compound; space group; functional; remark; net magnetic moment [μB/atom]
MgHg4Se5; I-4; r²SCAN+rVV10; -; 0.0
ScZrCo; Cm; DFT (r2SCAN); -; 0.0
V3WRh6; P2_1/m, #11; DFT (r2SCAN); -; 0.0
FrCrF6; C2/m; r²SCAN+U; -; 0.1
Sc5Mg; P4/mmm, #123; DFT (r2SCAN); -; 0.3
AgReO3; F-43m, #216; DFT (r2SCAN); -; 0.3
Sc3VN4; Cmmm, #65; WC; -; 0.1
Y2MoRu3; R-3m, #166; DFT (r2SCAN); -; 0.1
Dy5SnSe4; I4/m; r²SCAN+rVV10; 4f moments left out; 0.0
beta-NaAlO2; -; r²SCAN+rVV10; -; 0.0
Sr2(VO)3(SeO3)5; Pnma, #62; B3LYP; in its own antiferromagnetic order; 0.0
Zr4MnCu3; P4/mmm, #123; DFT (r2SCAN); -; 0.1
ScMg3TiSb4; R3m, #160; r²SCAN+rVV10; the magnetic order is undecided; 0.1
BaNi4O8; R-3m, #166; DFT (r2SCAN); -; 0.1
LuY2In3O9; P6_3cm, #185; hybrid DFT (HSE06); -; 0.0
CrVBO5; C2/c, #15; DFT (r2SCAN); -; 0.2